First-principles data

Calculations on orthorhombic Pt₅Rh₂Ti in Pbam, No. 55 with DFT (r2SCAN) yield a DOS(EF) (with SOC) of 0.91 per eV per atom and an atomisation energy per atom including spin-orbit effects of 5.57 eV per atom.
With DFT (r2SCAN), we obtain for orthorhombic MnHfGe₂ in Pbam, No. 55 a DOS(EF) (with SOC) of 0.38 per eV per atom.
Calculations on TiW4B6 in Cmmm with DFT (r2SCAN) yield a DOS(EF) (with SOC) of 0.34 per eV per atom and an atomisation energy per atom including spin-orbit effects of 7.12 eV per atom.
Calculations on orthorhombic AlPtSr₂ in Amm2, No. 38 with DFT (r2SCAN) yield a DOS(EF) (with SOC) of 0.62 per eV per atom.
With r²SCAN+rVV10, we obtain for vulcanite CuTe in Pmmn, No. 59 a DOS(EF) (with SOC) of 0.35 per eV per atom.
Calculations on tetragonal Tl₆GdLa in P4/mmm, No. 123 with DFT (r2SCAN) yield a DOS(EF) (with SOC) of 0.61 per eV per atom.
Calculations on tetragonal Pt₂Pd₄La in I4/mmm, No. 139 with DFT (r2SCAN) yield a DOS(EF) (with SOC) of 0.68 per eV per atom.
Calculations on orthorhombic PdRhRuTa in Pmmm, No. 47 with DFT (r2SCAN) yield a DOS(EF) (with SOC) of 0.64 per eV per atom.
With DFT (r2SCAN), we obtain for orthorhombic NbTi₆Sb in Amm2, No. 38 a DOS(EF) (with SOC) of 0.80 per eV per atom.
With r²SCAN+rVV10, we obtain for monoclinic La₄AsTeSe₂ in P2/m, No. 10 a DOS(EF) (with SOC) of 0.46 per eV per atom.
Calculations on orthorhombic AuAg₂Ca₆ in Immm, No. 71 with DFT (r2SCAN) yield a DOS(EF) (with SOC) of 0.77 per eV per atom.
Calculations on monoclinic HfU₂S₆ in C2/m, No. 12 with r²SCAN+rVV10 yield a DOS(EF) (with SOC) of 0.51 per eV per atom.